Simulation summary

Compound; Symmetry; Theory; Remark; ΔH_mix relative to GaP (F-43m) and GaSb (F-43m) [meV atom⁻¹]
ordered GaSb0.875P0.125; F-43m, cubic; HSE06; doubtful: it includes the strain energy of another functional's geometry; 34.74